Simulation summary

| crystal | symmetry | measured | functional | K_0 [GPa] |
|---|---|---|---|---|
| tetragonal Bi1 Mg4 | I4/m | - | r2SCAN | 42 |
| Co4PtNi | P-6m2 | - | r2SCAN | 227 |
| cubic Ga12 In1 Y4 | Im-3m | - | r2SCAN | 73 |
| triclinic Be1 Bi7 Cu1 Pd15 | P1 | - | r2SCAN | 109 |
| Hg3ZnS4 | P-43m | - | r2SCAN | 63 |
| SrIrIn4 | Pmma | - | r2SCAN | 66 |
| monoclinic Al4 Cr2 O12 Zn3 | C2/m | - | r2SCAN+U | 207 |
| Y4PdTe2Se | P2/m | - | r2SCAN+rVV10 | 67 |
| monoclinic La1 O3 Y1 | P2_1/m | - | r2SCAN | 129 |
| Ca6Zn5Ge | Cmmm | - | r2SCAN | 39 |
| BaCaSn | P4/nmm | - | r2SCAN | 28 |
| Mo2IrRh | P4/mmm | - | PBEsol | 319 |
| pyrochlore Hg2Ru2O7 | - | - | r2SCAN | 182 |
| rhombohedral Al3 In2 P3 Sb2 | R3m | - | PET-OMAD-S (machine-learned potential) | 61 |
| monoclinic Al1 B2 P3 | Cc | - | r2SCAN | 131 |
| Pd2Cu9Au | P4/mmm | - | r2SCAN | 167 |
| Au | - | bulk modulus 173 GPa (fcc) | HSE06+D3 | 181 |
| trigonal Au1 Bi2 Ni1 | P-3m1 | - | r2SCAN | 89 |
| scheelite-type TmVO4 | - | - | r2SCAN | 168 |
| monoclinic Hf1 N1 O1 Se2 Ta1 | P2_1 | - | r2SCAN+rVV10 | 158 |
| TiPd2In | Fm-3m | - | PBEsol | 163 |
| trigonal N1 V2 | P-3m1 | - | r2SCAN | 255 |
| orthorhombic Ba1 O7 Si2 Zn2 | Cmcm | - | r2SCAN | 97 |
| monoclinic Gd1 Li1 Mo2 O8 | P2/c | - | r2SCAN | 88 |